DFT results

amorphous Hf88Mg12 oxide | r²SCAN+rVV10 (remark: a learned potential made the glass) | specific heat capacity in the harmonic approximation at 100 K: 0.119 kJ/(kg K) | specific heat capacity in the harmonic approximation at 150 K: 0.178 kJ/(kg K) | specific heat capacity in the harmonic approximation at 200 K: 0.225 kJ/(kg K) | specific heat capacity in the harmonic approximation at 250 K: 0.260 kJ/(kg K) | specific heat capacity in the harmonic approximation at 300 K: 0.286 kJ/(kg K) | specific heat capacity in the harmonic approximation at 400 K: 0.319 kJ/(kg K)
Al2Si2O7 (C2/c), Si on Al's site, in the growth that favours it most | r²SCAN with HSE06 band edges | E_form at the VBM (q = +1): -2.91 eV | E_form at the VBM (q = 0): 3.33 eV | E_form at the VBM (q = -1): 9.71 eV | E_form at the VBM (q = -2): 16.13 eV | E_form at the VBM (q = -3): 23.08 eV
orthorhombic KBaPO4 (Pnma, no. 62) | r2SCAN meta-GGA | static relative permittivity: 9.4
tetragonal Zr4MoIn3 (P4/mmm, no. 123), neutral vacant zirconium site (12-fold site), simulation box of 32 atoms | OFR2 | density of states N(E) averaged over approximately E_F ± 0.4 eV: 0.600 states/eV per atom